Computed values

Ba4YPt3O12 [C2/m] / r²SCAN / total spin mag. moment incl. SO coupling: 0.46 μB per formula unit
TlCu3Br8 [Pm] / r2SCAN+U+rVV10 / total spin mag. moment incl. SO coupling: 1.74 μB per formula unit